DFT results

Formula; Space group; Theory; Result
HfTeSe4; C2/m; r2SCAN+rVV10; "electron mass (along b) 0.14 m_e; electron mass (at 12° from the normal to the ab plane) 0.16 m_e; electron mass (at 12° from a) 0.77 m_e"
CsPbAsO4; P2_1/m; r²SCAN; "electron mass (at 2° from a) 0.51 m_e; electron mass (along b) 0.83 m_e; electron mass (at 2° from the normal to the ab plane) 3.2 m_e"
Na6HfF12; P-1; r²SCAN; electron mass (at 2° from [011]) 50 m_e
TlEuMo2O8; P4/nnc; r²SCAN; "electron mass (in the ab plane) 6.0 m_e; electron mass (along c) 4.4 m_e"